First-principles data

Calculations on Ba2CaSrNb2O9 (No. 164) with r2SCAN+D3(BJ) (remark: doubtful: the cell and its end members may not have kept one structure) yield a Ba3SrNb2O9–Ca3SrNb2O9 mixing energy (P-3m1 endmembers as reference) of 21.12 meV per atom.